formula, space group, method, result
Ta4CrFe3, P4/mmm, DFT-r2SCAN, first-neighbor distance r(Ta–Cr) 2.65 Å; first-neighbor distance r(Ta–Fe) 2.65 Å
KCaInTe3, Cmcm, r2SCAN+rVV10, first-neighbor distance r(In–Te) 2.74 Å; first-neighbor distance r(Ca–Te) 3.19 Å; first-neighbor distance r(K–Te) 3.57 Å
Pb2CuUSe5, Cmc21, r2SCAN+rVV10, first-neighbor distance r(Cu–Se) 2.40 Å; first-neighbor distance r(U–Se) 2.72 Å; first-neighbor distance r(Pb–Se) 2.87 Å
Li2PrNpO2Se2, P4mm, DFT-r2SCAN, first-neighbor distance r(Np–O) 2.34 Å; first-neighbor distance r(Pr–O) 2.37 Å; first-neighbor distance r(Li–Se) 2.52 Å